* Ba2AgZn2Al [Ibam]: r2SCAN resistivity times mean free path along worst axis 66.6 ×10⁻¹⁶ Ω m²
* VRe7 [P4/mmm], lattice fixed to that of VW7: PBEsol density of states within about 0.2 eV of the Fermi level 0.966 states/eV per atom, shear modulus (Hill average) 103.7 GPa, Young's modulus (Hill average) 276.2 GPa, elastic constant C11 430.4 GPa, elastic constant C12 157.2 GPa, elastic constant C13 232.7 GPa